Calculated properties

| compound | symmetry | system | theory | remark | result |
|---|---|---|---|---|---|
| lanthanum rhodium silicide (La$_4$RhSi) | C2/c | - | DFT (r2SCAN) | - | electrons per atom (filled shells, La 5d) 2.2; band centre from the Fermi level (filled shells, La 5d) -1.61 eV; electrons per atom (filled shells, La 4f) 0.2; band centre from the Fermi level (filled shells, La 4f) -1.48 eV; electrons per atom (filled shells, Rh 4d) 8.2; band centre from the Fermi level (filled shells, Rh 4d) -2.75 eV |
| Pd6B | C2/c | - | r2SCAN+rVV10 | - | bulk modulus 185 GPa |
| La$_2$AuGa$_3$ intermetallic | Pmm2 | - | DFT (r2SCAN) | - | absorption of a small sphere in water (400 to 700 nm) 19 μm²/μm³; absorption of a small sphere in water (700 to 1350 nm) 7.9 μm²/μm³ |
| magnesium mercury oxide (Mg$_5$HgO$_6$) | C2/m | atoms: as cut | G₀W₀@r2SCAN | - | calculated band gap by G0W0 3.93 eV |
| potassium magnesium indium bromide (K$_3$MgIn$_3$Br$_8$) | R-3m | - | r2SCAN+rVV10 | - | formation energy -1.4 eV/atom |
| scandium copper oxide (ScCu$_6$O$_8$) | Fm-3m | - | HISS | - | density of states within about 0.4 eV of the Fermi level 0.327 states/eV per atom |
| barium nickel protactinium oxide (Ba$_2$NiPaO$_6$) | Fm-3m | - | r2SCAN+U | - | reflectance (450 nm) 12 %; reflectance (550 nm) 9 %; reflectance (633 nm) 5 %; reflectance (650 nm) 4 % |
| pyr-ferric fluoride | - | at 300 K | r2SCAN+U | - | median free path (heat carriers) 29 nm; median speed (heat carriers) 3.1 km/s; median lifetime (heat carriers) 9.5 ps |
| B2 PdBe | Pm-3m | (111) surface, ending in half a plane of Pd over Be | DFT (r2SCAN) | - | surface energy 2.1 J/m2 |
| NdRe2 | P63/mmc | - | DFT (r2SCAN) | - | resistivity times mean free path along worst axis 16.7 ×10⁻¹⁶ Ω m² |
| copper niobium oxide (CuNb$_{13}$O$_{33}$) | C2/m | point defect Nb$_\text{Cu}$ | r2SCAN with HSE06 band edges | further charges may be stable; By its imaginary polar vibration the perfect crystal would distort at 0 K, and these numbers are for the undistorted form | transition level above valence band (+3/+2) 1.47 eV; transition level below conduction band (+3/+2) 0.51 eV |
| CuAl$_7$ intermetallic | P4/mmm | on the lattice of AgAl7 | r2SCAN+SOC | doubtful | density of states within about 0.2 eV of the Fermi level 0.346 states/eV per atom |
| SrSb$_2$S$_4$ | Cmcm | - | hybrid DFT (HSE06) | - | calculated least direct gap 0.70 eV; calculated band gap with spin-orbit coupling 0.56 eV; calculated least direct gap with spin-orbit coupling 0.56 eV |
| Mn5Ga2B2 | Cmce | - | DFT (r2SCAN) | - | calculated band gap 0.0 eV |
| Li2Pt(IO3)6 | P3 | interstitial Pt, in equilibrium with the phases into which the crystal would decompose | r2SCAN with HSE06 band edges | further charges may be stable | formation energy with Fermi level in mid gap 3.73 eV |
| Ce$_2$MgNi$_2$ intermetallic | P4/mbm | - | DFT (r2SCAN) | - | site moments (Ce) 0.50 μB; site moments (Ni) -0.11 μB |
| rubidium lithium neodymium sulfide (RbLiNd$_2$S$_4$) | Cmcm | - | r2SCAN+rVV10 | - | electron mass (along a) 0.30 m_e; electron mass (along b) 0.76 m_e; electron mass (along c) 1.9 m_e |
| TaRuCoZn intermetallic | F-43m | - | r2SCAN+rVV10 | - | density of states within about 0.2 eV of the Fermi level 0.127 states/eV per atom |
| TaPd$_3$Au$_4$ intermetallic | C2/m | - | DFT (r2SCAN) | - | absorption of a small sphere in water (400 to 700 nm) 11 μm²/μm³; absorption of a small sphere in water (700 to 1350 nm) 4.0 μm²/μm³ |
| perovskite manganese metastannate | Pnma | - | r2SCAN+U | - | largest spin moment within a sphere 4.20 μB; mean spin splitting in the top 1 eV of filled states 0.018 eV; mean spin splitting in the bottom 1 eV of empty states 0.002 eV; best other order less best altermagnet 1.5 meV per magnetic atom |
| C$_6$H$_5$Cl$_2$NaO$_4$S | P2$_1$/c | point defect V$_\text{H}$, site 4e at 0.26 0.67 0.75 | r2SCAN+rVV10 with HSE06 band edges | - | unpaired electrons (charge 0) 1; unpaired electrons (charge -1) 0.00 |
| Y3MgAg4 | P4/mmm | - | DFT (r2SCAN) | - | volume 23 Å³/atom |
| V2MnRh3 | Cmmm | - | DFT (r2SCAN) | - | calculated band gap 0.0 eV |
| Y$_3$Ir$_2$Zn intermetallic | P4/mmm | on the lattice of Y3Ir2Au | DFT (r2SCAN) | doubtful | electron-phonon coupling constant λ 0.278 |
| IrCu$_7$ intermetallic | Fm-3m | - | DFT (r2SCAN) | - | bulk modulus 187 GPa |
| hafnium zirconium platinum antimonide (Hf$_2$ZrPt$_4$Sb$_4$) | I-42m | point defect V$_\text{Sb}$, site 4e at 0 0 0.27 | r2SCAN with HSE06 band edges | - | zero phonon line (electron capture at charge 0) 0.87 eV; relaxation energy (electron capture at charge 0) 0.10 eV; mean phonon energy (electron capture at charge 0) 18 meV; lower bound on the Huang Rhys factor (electron capture at charge 0) 5.6; classical barrier to nonradiative capture (electron capture at charge 0) 1.48 eV; emission peak if radiative (electron capture at charge 0) 0.77 eV |
| FeNa$_4$SbO$_6$ | C2 | - | r2SCAN+U | - | energy above hull 0.0 meV/atom; density 4.43 g/cm³; formation energy with spin-orbit coupling -1.881 eV/atom |
| EuCsTe$_3$O$_8$ | P-1 | - | DFT (r2SCAN) | - | volume 18 Å³/atom |
| O$_{0.6667}$Ge$_{0.3333}$ glass | - | point defect Sb$_\text{Ge}$ | hybrid DFT (HSE06) | this method missed its lab check; a learned potential made the glass | standard deviation over sites of the vertical level above valence band (charge +1 to 0) 0.18 eV; standard deviation over sites of the vertical level above valence band (charge 0 to +1) 0.34 eV; standard deviation over sites of the vertical level above valence band (charge 0 to -1) 0.13 eV; standard deviation over sites of the vertical level above valence band (charge -1 to 0) 0.43 eV |
| Sr4Ca5 | I4/mmm | (101) surface, ending in SrCa2 over Sr2Ca | DFT (r2SCAN) | - | outer atoms move out from slab middle (Sr) 0.03 Å; outer atoms move out from slab middle (Ca) -0.23 Å |
| NbHf$_2$CN$_2$ | I4/mmm | - | PET-OMAD-S (machine-learned potential) | - | lowest optical phonon at the zone centre (negative if imaginary) 125.4 cm⁻¹ |
| Fe2P2O7 | P21/c | - | DFT (r2SCAN) | - | largest spin moment on one atom 3.705 μB |